Q: What does PBE+D3(BJ) give for a two-dimensional structure of MoSeTe (space group P6$_3$mc) (5 layers)?
A: The cleaving energy is 0.70 J/m^2.

Task: estimate the rev-vdW-DF2 result for a two-dimensional structure of Sb$_2$Ge$_3$O$_9$ (space group P6$_3$/m) (1 layer).
Answer: cleaving energy 0.66 J/m^2